First-principles data

According to GGA-PBEsol, orthorhombic NaLi₂Se₈S (Imm2) has a volume of the conventional unit cell of 531.2 Å³ and a number of formula units Z of 2.